Crystal; Functional; Remark; Result
glassy Sb31Se69; r2SCAN+rVV10; a learned potential made the glass; ΔE_form -0.116 eV atom⁻¹
glassy Ga9Ge24S60.3Se6.7; r2SCAN+D3; a learned potential made the glass; energy of formation per atom -0.329 eV atom⁻¹